According to r2SCAN+rVV10, AcAgCl4 (space group C2/m) has an electrons per atom (filled shells, Ag 4d) of 9.9, a band centre from the valence band top (filled shells, Ag 4d) of -1.79 eV, an electrons per atom (filled shells, Ac 6d) of 1.5, an electrons per atom (filled shells, Ac 5f) of 0.4, a band centre from the valence band top (filled shells, Ac 5f) of -2.73 eV and an electrons per atom (filled shells, Cl 3p) of 5.4.